Computed values

* CaLu2O4 (Pnma): an optimally tuned hybrid (PBE-based) tuned short-range Hartree–Fock exchange fraction 28.3 %, spread of the Wannier function used for tuning 1.16 Å²
* HfNiRhAu (Pmmm): r²SCAN ρ × λ (worst axis) 52.5 ×10⁻¹⁶ Ω m²